At the DFT (r2SCAN) level, SrAl2S4 (strontium thioaluminate) [Fddd] (absolute temperature 600 K) shows a frequency ω at which the normalized cumulative κ_L reaches 50% of 41 cm⁻¹ and a frequency ω at which the normalized cumulative κ_L reaches 90% of 189 cm⁻¹. At the DFT (r2SCAN) level, Bi5CuS8 [C2] (at 300 K) shows a frequency ω at which the normalized cumulative κ_L reaches 50% of 27 cm⁻¹ and a frequency ω at which the normalized cumulative κ_L reaches 90% of 92 cm⁻¹. According to r2SCAN+U, Ba4Mn3ZrO12 [R-3m] (absolute temperature 300 K) has a frequency ω at which the normalized cumulative κ_L reaches 50% of 62 cm⁻¹ and a frequency ω at which the normalized cumulative κ_L reaches 90% of 263 cm⁻¹. At the DFT (r2SCAN) level, ErTaO4 [C2/c] (at 300 K) shows a frequency ω at which the normalized cumulative κ_L reaches 50% of 66 cm⁻¹ and a frequency ω at which the normalized cumulative κ_L reaches 90% of 289 cm⁻¹. At the DFT (r2SCAN) level, ZnV2Te2O10 [P-1] (absolute temperature 300 K) shows a frequency ω at which the normalized cumulative κ_L reaches 50% of 63 cm⁻¹ and a frequency ω at which the normalized cumulative κ_L reaches 90% of 346 cm⁻¹. At the DFT (r2SCAN) level, MgS (magnesium monosulfide) [R3m] (absolute temperature 300 K) shows a frequency ω at which the normalized cumulative κ_L reaches 50% of 92 cm⁻¹ and a frequency ω at which the normalized cumulative κ_L reaches 90% of 177 cm⁻¹. At the DFT (r2SCAN) level, La4Ti3O12 [R-3] (at 600 K) shows a frequency ω at which the normalized cumulative κ_L reaches 50% of 65 cm⁻¹ and a frequency ω at which the normalized cumulative κ_L reaches 90% of 326 cm⁻¹. At the DFT (r2SCAN) level, wurtzite gallium monophosphide (absolute temperature 600 K) shows a frequency ω at which the normalized cumulative κ_L reaches 50% of 66 cm⁻¹ and a frequency ω at which the normalized cumulative κ_L reaches 90% of 116 cm⁻¹.